Simulation summary

At the r²SCAN level, a self-trapped electron polaron in GaZnAgS₃ (space group Cm, no. 8) (remark: no self-trapped carrier was found) shows a polaron stabilization energy of 0.00 eV.
At the r²SCAN level, a self-trapped hole (STH) in sodium thioarsenite (space group P2₁3, no. 198) shows a polaron stabilization energy of 0.67 eV, a height of the level above the top of the valence band of 1.53 eV, a structural distortion energy ΔE_dist of 0.86 eV and a hopping energy barrier E_hop of 0.27 eV.
According to r²SCAN+rVV10, a self-trapped electron polaron in monoclinic arsenic tritelluride (remark: no self-trapped carrier was found) has a polaron stabilization energy of 0.00 eV.
At the r²SCAN+rVV10 level, a self-trapped hole (STH) in AlInAg₂Te₄ (space group I4̄, no. 82) (remark: no self-trapped carrier was found) shows a polaron stabilization energy of 0.00 eV.
At the r²SCAN level, a self-trapped electron in Bi10Mo3O24 (space group C2) shows a polaron stabilization energy of 0.82 eV, an E_c − E_t of 1.80 eV and a structural distortion energy ΔE_dist of 0.98 eV.
At the r²SCAN level, a self-trapped electron polaron in anti-ReO3 copper(I) nitride (remark: no self-trapped carrier was found) shows a polaron stabilization energy of 0.00 eV.
At the r²SCAN level, a self-trapped hole (STH) in SrCaC₂O₆ (space group Pmc2₁, no. 26) shows a polaron stabilization energy of 0.97 eV, a height of the level above the top of the valence band of 2.29 eV, a structural distortion energy ΔE_dist of 1.32 eV and a hopping energy barrier E_hop of 0.34 eV.
According to r²SCAN, a self-trapped electron polaron in MgSiAsP (space group Cc, no. 9) (remark: no self-trapped carrier was found) has a polaron stabilization energy of 0.00 eV.